We ran DFT-r2SCAN on Sc8C4N (space group R-3m) and found that its volume magnetization μ0M is 0.062 T and its P(EF) is -51 %.

We ran HSE06+SOC on electrons as charge carriers in Cd2TeSe (space group P-4m2) and found that its thermopower at 300 K for a doping level of 1e+18 cm⁻³ is -209 μV K⁻¹ and its thermopower at 300 K for a doping level of 1e+19 cm⁻³ is -70 μV K⁻¹.

We ran DFT-HSE06 on a (110)-oriented surface of C10H12MnN2O6 (space group C2/c) (terminated by H (out of NH2) over H (out of CH), H (out of OH), C (out of C2H), C, H, H, CH (out of C2H), O (out of OH), C (out of CH), NH (out of NH2) and CO, from the bulk band edges) and found that its surface electron affinity χ is 0.36 eV.

We ran r2SCAN+rVV10 on Pb3CuO4 (space group Cmcm) and found that its hull distance is 79 meV atom⁻¹, its cohesive energy Ec is 4.18 eV atom⁻¹, its density is 7.70 g/cc and its E_form (SOC) is -0.988 eV atom⁻¹.